Pu<sub>2</sub>YTl<sub>3</sub>Se<sub>6</sub> (C2/m)
functional: r2SCAN+rVV10
largest local spin moment inside an integration sphere: 4.82 Bohr magnetons

CuPt-type AgPt
functional: DFT (r2SCAN)
average volume per atom: 16.0 Å³ per atom

Ni2RhInB (P4/mmm)
functional: DFT (r2SCAN)
imaginary part of the interband dielectric function at 0.5 eV: 23
imaginary part of the interband dielectric function at 0.75 eV: 20
imaginary part of the interband dielectric function at 1 eV: 27
imaginary part of the interband dielectric function at 1.25 eV: 33
imaginary part of the interband dielectric function at 1.5 eV: 27
imaginary part of the interband dielectric function at 2 eV: 15

PuCaNa<sub>2</sub>Br<sub>8</sub> (P2/m)
functional: r2SCAN+rVV10
average volume per atom: 32.0 Å³ per atom

SrNaCsCl<sub>4</sub> (P2<sub>1</sub>/m)
functional: r2SCAN+rVV10
formation energy per atom: -2.46 eV/atom

ReO3-type HfCaF<sub>6</sub>
functional: DFT (r2SCAN)
average volume per atom: 19.2 Å³ per atom

La6MoO12 (R-3), neutral Mo vacancy, Mo-rich
functional: DFT (r2SCAN)
unrelaxed formation energy E<sub>f</sub>: 18.38 eV
variation of the total magnetic moment: 2 Bohr magnetons

BaMnS5Y2 (I4/mcm)
functional: DFT (r2SCAN)
1D u<sub>rms</sub>(Ba) at 298 K: 0.107 Å
1D u<sub>rms</sub>(Y) at 298 K: 0.093 Å
1D u<sub>rms</sub>(Mn) at 298 K: 0.095 Å
1D u<sub>rms</sub>(S) at 298 K: 0.107 Å

P6<sub>3</sub>/mmc Ti<sub>2</sub>GaN(0001) on top of R-3c neodymium aluminate (10-11)
functional: r2SCAN+rVV10
smallest cross-interface atomic separation: 2.03 Å
dipole-induced potential shift at the interface: 1.63 eV

ordered AlTlS<sub>0.5</sub>Se<sub>1.5</sub> (P3m1), -3% (0001) biaxial strain, out-of-plane dimension fixed
functional: DFT-PBEsol
remark: without LO-TO splitting
highest-frequency Γ mode without LO–TO splitting: 408 cm-1

Au<sub>3</sub>CuSr<sub>2</sub>Sb<sub>4</sub> (P-4m2)
functional: r2SCAN+rVV10
average volume per atom: 24.7 Å³ per atom

Sc4MgPdCu2 (R-3m)
functional: DFT (r2SCAN)
DOS at the Fermi level: 0.71 per eV per atom

Sr<sub>4</sub>P<sub>3</sub> (I-43d)
functional: r2SCAN+rVV10
imaginary part of the interband dielectric function at 0.5 eV: 22
imaginary part of the interband dielectric function at 0.75 eV: 10
imaginary part of the interband dielectric function at 1 eV: 7.0
imaginary part of the interband dielectric function at 1.25 eV: 2.8
imaginary part of the interband dielectric function at 1.5 eV: 0.66
imaginary part of the interband dielectric function at 2 eV: 0.23

NbW3(PO4)6 (P1)
functional: r2SCAN+U
depth of the other spin channel's band edge below the valence band maximum: 2.67 eV
conduction band edge splitting ΔE<sub>c</sub> between spin channels: 0.42 eV

Li3PaTi4O12 (Im-3)
functional: DFT (r2SCAN)
effective mass of electrons: 1.00 m_e

MnFe3Ga (P21/m)
functional: DFT (r2SCAN)
magnitude of e²qQ/h at the Ga site: 2.89 MHz
Ga NQR frequency ν<sub>NQR</sub> (highest line): 1.45 MHz

Ga<sub>2</sub>Pt<sub>6</sub>Ni (C2/m)
functional: DFT (r2SCAN)
V<sub>zz</sub>(Ni): -2.94 ×10²¹ V/m²
η<sub>Q</sub>(Ni): 0.13
magnitude of e²qQ/h at the Ni site: 11.5 MHz
Ni NQR frequency ν<sub>NQR</sub> (highest line): 5.78 MHz
V<sub>zz</sub>(Ga): 3.22 ×10²¹ V/m²
η<sub>Q</sub>(Ga): 0.75

C<sub>6</sub>H<sub>8</sub>N<sub>4</sub>S (C2/c)
functional: r2SCAN+rVV10
hole eff. mass (11° from ab-plane normal): 6.2 m_e
hole effective mass at 11 degrees from the crystallographic a direction: 10 m_e
effective mass of holes in the b direction: 18 m_e

Ru<sub>7</sub>Hf<sub>4</sub>As<sub>6</sub> (Im-3m)
functional: DFT (r2SCAN)
compression modulus: 212 GPa

TlCu<sub>2</sub>Gd<sub>2</sub> (Cmmm)
functional: DFT (r2SCAN)
total magnetic moment per atom: 3.03 μ_B/atom

interface between Ta<sub>3</sub>Ca and amorphous hafnium oxide
functional: DFT (r2SCAN)
remark: a learned potential made the glass; this method failed a lab check: effective work function on HfO₂
effective workfunction Φ<sub>eff</sub>: 3.357 eV

Fm-3m copper(111) on top of P6<sub>3</sub>/mmc strontium(0001)
functional: r2SCAN+rVV10
work of separation (WoS): 2.05 J/m²
smallest cross-interface atomic separation: 2.77 Å
work function of Cu minus that of Sr: 2.24 eV

Zr2Mn3Ga (R-3m)
functional: DFT (r2SCAN)
compression modulus: 92 GPa

SrAu2Zn2 (P4/nmm), (100) surface, 6.8 Å film
functional: DFT (r2SCAN)
specific surface energy: 0.80 J/m²